Calculated properties

formula; space group; theory; conventional cell volume (20 atoms) [Å³]
AgSn4; Ccce, No. 68; DFT-r2SCAN; 514.0